monoclinic CaCoAs<sub>2</sub>O<sub>7</sub> (P2<sub>1</sub>/c) | r2SCAN+U | electron occupation of the 2p subshell per oxygen atom 5.1 | centre of gravity of the occupied O 2p states with respect to the top of the valence band -3.18 eV
monoclinic La<sub>8</sub>Al<sub>3</sub>Ge<sub>9</sub> (C2/m) | r2SCAN | electron occupation of the 5d subshell per lanthanum atom 2.2 | barycentre of the filled part of the La 5d band referenced to the Fermi energy -1.96 eV | electron occupation of the 4f subshell per lanthanum atom 0.1 | barycentre of the filled part of the La 4f band referenced to the Fermi energy -1.46 eV | electron occupation of the 3p subshell per aluminum atom 2.0 | barycentre of the filled part of the Al 3p band referenced to the Fermi energy -2.80 eV
CoFeRhSe4 (P4122) | r2SCAN | electron occupation of the 3d subshell per cobalt atom 7.7 | centre of gravity of the occupied Co 3d states with respect to the top of the valence band -1.94 eV | electron occupation of the 3d subshell per iron atom 6.5 | centre of gravity of the occupied Fe 3d states with respect to the top of the valence band -3.14 eV | electron occupation of the 4d subshell per rhodium atom 8.0 | centre of gravity of the occupied Rh 4d states with respect to the top of the valence band -2.84 eV
monoclinic CuAgSn<sub>4</sub> (C2/c) | r2SCAN | electron occupation of the 3d subshell per copper atom 9.7 | barycentre of the filled part of the Cu 3d band referenced to the Fermi energy -3.62 eV | electron occupation of the 4d subshell per silver atom 9.8 | barycentre of the filled part of the Ag 4d band referenced to the Fermi energy -5.19 eV | electron occupation of the 5s subshell per tin atom 1.7 | barycentre of the filled part of the Sn 5s band referenced to the Fermi energy -6.83 eV
Y3Ga7Al2 (Cmmm) | r2SCAN | electron occupation of the 3p subshell per aluminum atom 2.1 | barycentre of the filled part of the Al 3p band referenced to the Fermi energy -4.11 eV
Rb8HBr3Cl4 (R-3m) | r2SCAN+rVV10 | electron occupation of the 4p subshell per rubidium atom 6.0 | centre of gravity of the occupied Rb 4p states with respect to the top of the valence band -10.35 eV | electron occupation of the 1s subshell per hydrogen atom 1.6 | centre of gravity of the occupied H 1s states with respect to the top of the valence band -0.03 eV | electron occupation of the 4p subshell per bromine atom 5.8 | centre of gravity of the occupied Br 4p states with respect to the top of the valence band -2.10 eV
orthorhombic PdPt<sub>6</sub>Sb<sub>2</sub> (Immm) | r2SCAN | electron occupation of the 5p subshell per antimony atom 3.1 | barycentre of the filled part of the Sb 5p band referenced to the Fermi energy -5.13 eV
CsCrH4 (C2/m) | r2SCAN | electron occupation of the 5p subshell per cesium atom 6.0 | centre of gravity of the occupied Cs 5p states with respect to the top of the valence band -8.96 eV | electron occupation of the 3d subshell per chromium atom 4.9 | centre of gravity of the occupied Cr 3d states with respect to the top of the valence band -2.14 eV | electron occupation of the 1s subshell per hydrogen atom 1.3 | centre of gravity of the occupied H 1s states with respect to the top of the valence band -3.49 eV
hexagonal Pr<sub>3</sub>TiSb<sub>5</sub> (P6<sub>3</sub>/mcm) | r2SCAN+rVV10 | electron occupation of the 5d subshell per praseodymium atom 2.2 | electron occupation of the 3d subshell per titanium atom 2.9 | barycentre of the filled part of the Ti 3d band referenced to the Fermi energy -1.94 eV | electron occupation of the 5s subshell per antimony atom 1.6 | barycentre of the filled part of the Sb 5s band referenced to the Fermi energy -9.38 eV | electron occupation of the 5p subshell per antimony atom 3.6
monoclinic Cu(CO)(HSO4) (P2_1/c, No. 14) | r2SCAN+rVV10 | electron occupation of the 3d subshell per copper atom 9.6 | centre of gravity of the occupied Cu 3d states with respect to the top of the valence band -0.75 eV | electron occupation of the 1s subshell per hydrogen atom 0.4 | centre of gravity of the occupied H 1s states with respect to the top of the valence band -9.83 eV | electron occupation of the 2p subshell per carbon atom 2.1 | centre of gravity of the occupied C 2p states with respect to the top of the valence band -6.01 eV
fluorite-type strontium chloride | r2SCAN+rVV10 | electron occupation of the 3p subshell per chlorine atom 5.8 | centre of gravity of the occupied Cl 3p states with respect to the top of the valence band -1.31 eV
orthorhombic La<sub>2</sub>PtZn<sub>3</sub> (Pmm2) | r2SCAN | electron occupation of the 3d subshell per zinc atom 9.9 | barycentre of the filled part of the Zn 3d band referenced to the Fermi energy -7.38 eV
Mg11Ni4In9 (Cmmm) | r2SCAN | electron occupation of the 3d subshell per nickel atom 9.1 | barycentre of the filled part of the Ni 3d band referenced to the Fermi energy -1.65 eV | electron occupation of the 5s subshell per indium atom 1.5 | barycentre of the filled part of the In 5s band referenced to the Fermi energy -5.62 eV | electron occupation of the 5p subshell per indium atom 2.8 | barycentre of the filled part of the In 5p band referenced to the Fermi energy -2.95 eV
tetragonal ScMg<sub>4</sub>Rh<sub>5</sub> (P4/mmm) | r2SCAN | electron occupation of the 3d subshell per scandium atom 1.8 | barycentre of the filled part of the Sc 3d band referenced to the Fermi energy -2.37 eV | electron occupation of the 4d subshell per rhodium atom 8.8 | barycentre of the filled part of the Rh 4d band referenced to the Fermi energy -1.92 eV
cubic HfWCr<sub>4</sub> (F-43m) | r2SCAN | electron occupation of the 5d subshell per hafnium atom 3.0 | barycentre of the filled part of the Hf 5d band referenced to the Fermi energy -2.53 eV | electron occupation of the 5d subshell per tungsten atom 4.9 | barycentre of the filled part of the W 5d band referenced to the Fermi energy -2.58 eV | electron occupation of the 3d subshell per chromium atom 5.2 | barycentre of the filled part of the Cr 3d band referenced to the Fermi energy -2.20 eV
orthorhombic Y<sub>5</sub>Sb<sub>3</sub> (Pnma) | r2SCAN+rVV10 | electron occupation of the 4d subshell per yttrium atom 2.2 | barycentre of the filled part of the Y 4d band referenced to the Fermi energy -1.89 eV | electron occupation of the 5s subshell per antimony atom 1.5 | barycentre of the filled part of the Sb 5s band referenced to the Fermi energy -9.86 eV | electron occupation of the 5p subshell per antimony atom 3.8 | barycentre of the filled part of the Sb 5p band referenced to the Fermi energy -3.11 eV
MgNiRh4Ga2 (P4/mmm) | r2SCAN | electron occupation of the 4p subshell per gallium atom 2.3 | barycentre of the filled part of the Ga 4p band referenced to the Fermi energy -3.85 eV
Bi2Te2BrCl (P3m1) | r2SCAN+rVV10 | electron occupation of the 6s subshell per bismuth atom 2.0 | centre of gravity of the occupied Bi 6s states with respect to the top of the valence band -10.26 eV | electron occupation of the 6p subshell per bismuth atom 2.4 | electron occupation of the 5s subshell per tellurium atom 1.9 | centre of gravity of the occupied Te 5s states with respect to the top of the valence band -10.28 eV | electron occupation of the 5p subshell per tellurium atom 4.2
CoSnF6 (R-3) | r2SCAN+U | electron occupation of the 2p subshell per fluorine atom 5.6 | centre of gravity of the occupied F 2p states with respect to the top of the valence band -3.86 eV
Y2PtGe3 (Fmmm) | r2SCAN | electron occupation of the 4p subshell per germanium atom 3.0 | barycentre of the filled part of the Ge 4p band referenced to the Fermi energy -3.84 eV
cubic strontium titanium oxide (Pm-3m) | r2SCAN | electron occupation of the 3d subshell per titanium atom 2.0 | centre of gravity of the occupied Ti 3d states with respect to the top of the valence band -3.40 eV | electron occupation of the 2p subshell per oxygen atom 5.1 | centre of gravity of the occupied O 2p states with respect to the top of the valence band -2.30 eV
Ba4Al3Sn (Pmm2) | r2SCAN | electron occupation of the 5p subshell per barium atom 6.0 | barycentre of the filled part of the Ba 5p band referenced to the Fermi energy -14.12 eV | electron occupation of the 3p subshell per aluminum atom 2.8 | barycentre of the filled part of the Al 3p band referenced to the Fermi energy -1.39 eV | electron occupation of the 5s subshell per tin atom 1.5 | barycentre of the filled part of the Sn 5s band referenced to the Fermi energy -6.99 eV
tetragonal Y<sub>5</sub>Ge<sub>2</sub>Sb (I4/mcm) | r2SCAN | electron occupation of the 4d subshell per yttrium atom 2.0 | barycentre of the filled part of the Y 4d band referenced to the Fermi energy -1.86 eV | electron occupation of the 4s subshell per germanium atom 1.4 | barycentre of the filled part of the Ge 4s band referenced to the Fermi energy -8.47 eV | electron occupation of the 4p subshell per germanium atom 3.2 | barycentre of the filled part of the Ge 4p band referenced to the Fermi energy -2.25 eV
trigonal NiSbAsO<sub>6</sub> (P-31c) | r2SCAN+U | electron occupation of the 4s subshell per arsenic atom 0.7 | centre of gravity of the occupied As 4s states with respect to the top of the valence band -9.71 eV | electron occupation of the 4p subshell per arsenic atom 1.1 | centre of gravity of the occupied As 4p states with respect to the top of the valence band -5.60 eV | electron occupation of the 2p subshell per oxygen atom 5.0 | centre of gravity of the occupied O 2p states with respect to the top of the valence band -2.88 eV